First-principles data

Ca2PdAl12 in P4/nbm / DFT (r2SCAN) / resistivity times mean free path along worst axis 46.3 ×10⁻¹⁶ Ω m²
Na3U2NpS6 in C2/m / DFT (r2SCAN) / plasma frequency 0.97 eV / rms Fermi velocity 3.24 ×10⁵ m/s / resistivity times mean free path 192 ×10⁻¹⁶ Ω m² / lowest plasma frequency 0.22 eV / highest plasma frequency 1.29 eV / resistivity times mean free path along best axis 105 ×10⁻¹⁶ Ω m²
Ti2CrMn5B2 in P4/mbm / DFT (r2SCAN) (remark: metallic, and in good metals electrons carry most of the heat) / bulk over shear modulus 1.18 / longitudinal sound speed 6.66 km/s / transverse sound speed 4.20 km/s / mean sound speed 4.62 km/s / Debye temperature 612 K / minimum lattice thermal conductivity 1.7 W/(m K)
AuSbTe2 in R-3m / r²SCAN+rVV10 / states at the Fermi level 0.32 per eV per atom
non-crystalline Hf28Al10Si2O30N30 / r²SCAN+rVV10 (remark: a learned potential made the glass) / harmonic heat capacity (500 K) 0.349 J/(g K) / harmonic heat capacity (600 K) 0.363 J/(g K)
Mg3PN in Pm-3m / DFT (r2SCAN) / electrons per atom (filled shells, P 3p) 5.0 / band centre from the valence band top (filled shells, P 3p) -1.99 eV / electrons per atom (filled shells, N 2p) 5.1 / band centre from the valence band top (filled shells, N 2p) -2.99 eV
RbAu3S2 in P-3m1, evaluated at temperature T = 300 K / r²SCAN+rVV10 / median free path (heat carriers) 6.5 nm / median speed (heat carriers) 0.95 km/s / median lifetime (heat carriers) 6.1 ps
HgSbI in C2/m / r²SCAN+rVV10 shifted to the HSE06 gap / refractive index at long wavelengths 3.03 / electronic permittivity 9.21 / refractive index at 589 nm 3.66 / birefringence at long wavelengths 0.678 / birefringence at 589 nm 1.061 / onset of direct absorption at 1 per μm 1.75 eV